First-principles data

| Compound | Symmetry | Method | Result |
|---|---|---|---|
| tetragonal Cs₄Te₂Cl₃ | I4/mmm | r2SCAN+rVV10 | unit cell volume 679.0 Å³; number of formula units Z 2; volume per atom 37.72 Å³ |
| tetragonal TaAgGe₂ | P4/nmm | PET-OMat-S (machine-learned potential) | unit cell volume 137.2 Å³; number of formula units Z 2 |
| trigonal NaBaLaBr₆ | P3 | r2SCAN meta-GGA | cell volume 278.6 Å³; number of atoms in the cell 9 |
| monoclinic CsMoF₄ | P2₁/c | r2SCAN meta-GGA | cell volume 890.4 Å³; number of atoms in the cell 48 |
| LaMn2SnBi5 | P21/m | r2SCAN+rVV10 | cell volume V 2059 Å³; number of atoms in the cell 72 |
| Li3W2N4 | R-3m | r2SCAN meta-GGA | cell volume V (hexagonal axes, 27 atoms) 267.8 Å³; volume per atom 9.920 Å³ |
| tetragonal Ag₂ZnTiS₄ | I4̄ | r2SCAN+rVV10 | volume of the unit cell 343.7 Å³; number of atoms in the cell 16 |
| tetragonal PtNi₅ | P4/mmm | r2SCAN meta-GGA | cell volume V 68.92 Å³; number of atoms in the cell 6 |
| rhombohedral ScGaN₂ | R3̄m | SCAN | conventional cell volume (hexagonal axes) 249.6 Å³; number of atoms in the cell 24 |
| Tl5GaCl6 | C2/m | r2SCAN+rVV10 | unit cell volume 748.8 Å³; number of atoms in the cell 24 |
| tetragonal TaNb₃Mn₂Ru₆ | I4mm | MACE-MPA-0 (machine-learned potential) | unit-cell volume 369.3 Å³; number of formula units Z 2 |
| Cu3Se2Te | P3m1 | DFT (PBEsol) | volume of the unit cell (12 atoms) 244.1 Å³ |
| cubic Nb₂CrMn | Fm3̄m | SCAN+rVV10 | cell volume V (Z = 4) 228.2 Å³; volume per atom 14.26 Å³ |
| trigonal Co₃Ni₅Sn₄ | P3m1 | DFT (PBEsol) | unit cell volume 160.1 Å³; number of formula units Z 1 |
| tetragonal ZrNi₂Si₂ | I4/mmm | r2SCAN+rVV10 | unit cell volume (Z = 2) 134.7 Å³ |
| orthorhombic MnOBr | Pmmn | DFT-LDA | unit-cell volume 100.7 Å³; number of formula units Z 2 |
| rhombohedral NaSbTe₂ | R3̄m | PET-OMAD-S (machine-learned potential) | unit-cell volume (hexagonal axes) 373.4 Å³; number of atoms in the cell 12 |
| tetragonal BaCa₄Cd | P4/mmm | HSEsol | volume of the conventional unit cell (6 atoms) 241.8 Å³; volume per atom 40.30 Å³ |
| hexagonal CO₂ | P6₂22 | DFT (PBE) | cell volume V 74.83 Å³; number of formula units Z 3 |
| CaSn2Se5 | Cmcm | r2SCAN+rVV10 | unit cell volume (32 atoms) 811.8 Å³; volume per atom 25.37 Å³ |
| monoclinic Rb₂Li₄Ac₂BiSb₃ | Cm | SOGGA | cell volume 747.2 Å³; number of formula units Z 2 |
| hexagonal LaAuSb | P6₃/mmc | r2SCAN meta-GGA | unit cell volume (Z = 4) 325.3 Å³ |
| monoclinic LuHS₂ | P2₁/m | r2SCAN meta-GGA | unit cell volume (8 atoms) 144.3 Å³ |
| orthorhombic ThTaN₃ | Pnma | r2SCAN meta-GGA | unit cell volume (Z = 4) 262.0 Å³ |